crystal & symmetry & theory & result \\
\hline
tetragonal NiPdZn$_6$ & P4/mmm, No. 123 & r2SCAN & average net Bader charge per Ni atom -0.30 e; average net Bader charge per Pd atom -0.64 e; average net Bader charge per Zn atom 0.16 e \\
monoclinic Sr$_2$ZnSn$_3$ & Cm, No. 8 & r2SCAN & average net Bader charge per Sr atom 1.38 e; average net Bader charge per Zn atom -0.33 e; average net Bader charge per Sn atom -0.81 e \\
Sr3Zn2Si2 & C2/m & r2SCAN & average net Bader charge per Sr atom 1.32 e; average net Bader charge per Zn atom -0.59 e; average net Bader charge per Si atom -1.40 e \\
tetragonal La$_3$RuPt$_2$ & P4/mmm, No. 123 & r2SCAN & average net Bader charge per La atom 1.42 e; average net Bader charge per Ru atom -1.37 e; average net Bader charge per Pt atom -1.44 e \\
monoclinic NiIr$_2$ & Cm, No. 8 & r2SCAN & average net Bader charge per Ni atom 0.33 e; average net Bader charge per Ir atom -0.17 e \\
PtSi3As2 & P1 & r2SCAN & average net Bader charge per Pt atom -1.30 e; average net Bader charge per Si atom 1.07 e; average net Bader charge per As atom -0.96 e \\
triclinic C$_{19}$H$_{15}$N$_3$ & P$\bar{1}$, No. 2 & r2SCAN+rVV10 & average net Bader charge per C atom 0.11 e; average net Bader charge per H atom 0.06 e; average net Bader charge per N atom -0.99 e \\
La3PtBi & Cmcm & r2SCAN+rVV10 & average net Bader charge per La atom 1.23 e; average net Bader charge per Pt atom -2.06 e; average net Bader charge per Bi atom -1.64 e \\
monoclinic Pd$_2$RhO$_4$ & C2/m, No. 12 & r2SCAN & average net Bader charge per Pd atom 0.89 e; average net Bader charge per Rh atom 1.64 e; average net Bader charge per O atom -0.85 e \\
hexagonal Ta$_5$Fe$_3$ & P6$_3$/mcm, No. 193 & r2SCAN & average net Bader charge per Ta atom 0.71 e; average net Bader charge per Fe atom -1.18 e \\
SrCoIrO6 & P312 & r2SCAN+U & average net Bader charge per Sr atom 1.71 e; average net Bader charge per Co atom 1.58 e; average net Bader charge per Ir atom 2.37 e; average net Bader charge per O atom -0.94 e \\
orthorhombic YCuSn & Pnma, No. 62 & r2SCAN & average net Bader charge per Y atom 1.63 e; average net Bader charge per Cu atom -0.54 e; average net Bader charge per Sn atom -1.09 e \\
orthorhombic Sc$_4$GaSnN & Cmcm, No. 63 & r2SCAN & average net Bader charge per Sc atom 1.54 e; average net Bader charge per Ga atom -2.10 e; average net Bader charge per Sn atom -2.07 e; average net Bader charge per N atom -1.98 e \\
Y6GaAl5 & Cmmm & r2SCAN & average net Bader charge per Y atom 1.35 e; average net Bader charge per Ga atom -1.46 e; average net Bader charge per Al atom -1.33 e \\
C16H21BrO & P21 & r2SCAN+rVV10 & average net Bader charge per C atom 0.05 e; average net Bader charge per H atom 0.02 e; average net Bader charge per O atom -1.16 e; average net Bader charge per Br atom -0.13 e \\
rhombohedral La$_2$Mg$_{15}$Ag$_2$ & R$\bar{3}$m, No. 166 & r2SCAN & average net Bader charge per La atom 1.18 e; average net Bader charge per Ag atom -1.64 e \\